Simulation summary

Within DFT (r2SCAN), a random substitutional alloy of Nb<sub>3</sub>In<sub>0.75</sub>Bi<sub>0.25</sub> (Pm-3n) is found to have an average first-neighbour Nb–In interatomic distance of 2.97 Å and an average first-neighbour Nb–Bi interatomic distance of 3.01 Å.
Within DFT (r2SCAN), ordered TiCo<sub>2</sub>Ga<sub>0.5</sub>Al<sub>0.5</sub> (P4/mmm) is found to have a modulus of rigidity of 117 GPa, an elastic modulus of 288 GPa, a Poisson's ratio (μ) of 0.23, a crystal density of 7.22 g/cm³, a bulk modulus (K) of 175 GPa and a Ranganathan–Ostoja-Starzewski anisotropy index of 0.22.
Mg<sub>Ga</sub> in GaTeCl (Pnnm) was studied in r2SCAN+rVV10 with HSE06 band edges (remark: further charges may be stable), where its zero-phonon line for electron capture in charge state 0 equals 2.09 eV, its relaxation energy for electron capture in charge state 0 equals 1.25 eV, its average vibrational quantum for electron capture by a centre of charge 0 equals 15 meV, its Huang–Rhys factor (lower bound) for electron capture in the 0 charge state equals 83.6, its classical energy barrier to non-radiative electron capture by the defect in charge state 0 equals 0.14 eV and its peak photon energy emitted if electron capture by the 0 charge state is radiative equals 0.85 eV.
beta-NaFeO2-type LiGaSe<sub>2</sub> was studied in DFT (r2SCAN), where its second-order elastic constant C<sub>11</sub> equals 68.2 GPa, its second-order elastic constant C<sub>12</sub> equals 31.0 GPa, its second-order elastic constant C<sub>13</sub> equals 20.8 GPa, its second-order elastic constant C<sub>22</sub> equals 57.0 GPa, its second-order elastic constant C<sub>23</sub> equals 22.9 GPa and its second-order elastic constant C<sub>33</sub> equals 75.5 GPa.
Mg2Pt3In (Cmmm) was studied in DFT (r2SCAN), where its 5d orbital population per Pt atom (occupied states) equals 9.2, its DOS-weighted average of E − E<sub>F</sub> over occupied Pt 5d states equals -3.53 eV, its 5s orbital population per In atom (occupied states) equals 1.3, its DOS-weighted average of E − E<sub>F</sub> over occupied In 5s states equals -6.83 eV, its 5p orbital population per In atom (occupied states) equals 2.5 and its DOS-weighted average of E − E<sub>F</sub> over occupied In 5p states equals -4.33 eV.
Within r2SCAN+rVV10, KAg<sub>2</sub>SnCl<sub>8</sub> (P-1) is found to have a DOS(E<sub>F</sub>) (with SOC) of 0.15 per eV per atom.
Within PBEsol+DMFT, CrSnO<sub>2</sub> (P6<sub>3</sub>/mmc) ((11-20)-plane biaxial strain: +1.5%, cell clamped out of plane) is found to have a largest persistent d-electron local moment in the paramagnet of 2.949 μB and a max. instantaneous d moment of 3.085 μB.
Pm-3m BaZrO3(100) on P63/mmc Ru(10-10) was studied in r2SCAN+rVV10 (remark: it rests on a soft mode; this method missed its lab check), where its film's static dielectric constant along the surface normal equals 49.1.
Within r2SCAN+rVV10 with HSE06 band edges, interstitial H in LiBaAs (P-6m2) (in the growth that favours it most) is found to have an energy of defect formation with the Fermi level at the gap centre of 0.27 eV.
Within r2SCAN+D3(BJ)-ATM, SnGe5N8 (Pm) is found to have a computed VBM–CBM gap of 2.06 eV.
Within r2SCAN+rVV10, GdGaCl (R-3m) (temperature: 300) is found to have a 4ph scattering rate Γ<sub>4ph</sub> normalised by the total rate for heat-carrying modes at room temperature (BTE with r2SCAN force constants) of 6.1 % and a phonon mean-free-path at a normalised accumulated thermal conductivity of 0.5 at room temperature (Peierls–Boltzmann equation, r²SCAN) of 60.3 nm.
Cd3O2(SO4) (P-1) was studied in DFT (r2SCAN), where its E<sub>hull</sub> equals 0.0 meV per atom, its atomization energy per atom equals 3.75 eV per atom and its crystal density equals 5.50 g/cm³.